DFT results

Within PET-MAD (a learned potential that was trained on r2SCAN), at its own relaxed structure and not DFT's, smithsonite (ZnCO3) [R-3c, #167] is found to have an energy of formation of -1.58 eV/atom. When ZnCO3 (R-3c) is measured, the formation enthalpy is -816 kJ/mol (trigonal).

MnMoO4 [Pnma, #62] was studied in DFT-r2SCAN, where its energy of formation equals -2.13 eV/atom. In experiments on MnMoO4 (C2/m), the formation enthalpy is -284.8 kcal/mol (298 K, solution calorimetry).